Simulation summary

formula, space group, system, functional, remark, result
Y2Ga3Sn, Pmm2, -, r²SCAN, -, bare Drude plasma energy 4.29 eV; lowest unscreened intraband plasma energy over electric-field directions 3.76 eV; lowest plasmon energy 14.02 eV; LSPR quality factor −ε′/ε″ (λ = 633 nm) 0.02; solar absorptivity of the opaque material 46 %; fraction of daylight transmitted by a 10-nm-thick film 19 %
rhombohedral Cd2TeS, "R3m, rhombohedral", p-type carriers, r²SCAN+SOC, "The undoped crystal's own electrons and holes change the coefficient by 10 μV/K or more up to 10¹⁹ per cm³ at 600 K and up to 10¹⁹ at 900 K, and the second set's often at heavier doping and lower temperature too. Those values, of which some even have their sign reversed, hang on the gap, and on giving electrons and holes the same relaxation time. r2SCAN usually makes a gap too narrow. HSE06 gives these bands a gap of 0.59 eV", peak τ-scaled power factor σS²/τ at 300 K 4.7 ×10¹⁰ W/(m K² s); peak τ-scaled power factor σS²/τ at 600 K 11 ×10¹⁰ W/(m K² s); peak τ-scaled power factor σS²/τ at 900 K 16 ×10¹⁰ W/(m K² s)
monoclinic Hf2ZrNi4As4, "Pm, monoclinic", -, r²SCAN, -, root-mean-square displacement of Hf along one axis at 0 K 0.030 Å; root-mean-square displacement of Zr along one axis at 0 K 0.034 Å; root-mean-square displacement of Ni along one axis at 0 K 0.043 Å; root-mean-square displacement of As along one axis at 0 K 0.037 Å
USn2Se4, Pbam, -, r²SCAN+rVV10, -, electron effective mass for density of states calculations 1.5 m_e; 300 K effective density of conduction-band states NC 4.4e+19 cm^-3; separation between the lowest conduction band and the next one of the same spin 0.10 eV; spin splitting between the conduction band edges 0.48 eV; mh* 2.2 m_e; hole DOS mass mdh 4.4 m_e
tetragonal UNi2Si2, "P4/nmm, tetragonal", -, GGA-PBEsol, -, C12 101.9 GPa; C13 149.5 GPa; C33 232.3 GPa; C44 87.78 GPa; VRH Poisson's ratio 0.327; longitudinal wave velocity of the polycrystalline aggregate 5.317 km s⁻¹
tetragonal Ti3As, "I-4, tetragonal", -, r²SCAN, -, shear modulus μ 79.2 GPa; Young's modulus E 200 GPa; Poisson's ratio σ 0.26; ρ_calc 5.55 g/cm³; bulk modulus under hydrostatic loading 140 GPa; A^U 0.06
monoclinic HfMnNiZn2Ge4, "Cm, monoclinic", -, r²SCAN, -, E_f -0.24 eV per atom
NpAs2, P4/nmm, "(100) surface, 7.8 Å film", GGA-PBEsol, -, surface energy γ 1.46 J m-2
monoclinic Nb2MnSe4, "C2/m, monoclinic", spins alternating (001) planes, GGA-PBEsol, -, ρ_calc 6.932 g/cm³; ⟨dNN⟩ 2.555 Å
Cs5AuO2Te, P4/mmm, -, GGA-PBEsol, -, computed smallest direct gap 1.236 eV
orthorhombic YScPd, "Pnma, orthorhombic", -, r²SCAN, -, Vzz(Pd) 10.8 ×10²¹ V/m²; quadrupole asymmetry parameter for palladium 0.19; magnitude of CQ(Pd) 173 MHz; highest pure quadrupole resonance frequency of palladium 51.5 MHz
HgTe3, Im-3m, (100) surface, r²SCAN+rVV10, -, work function 4.20 eV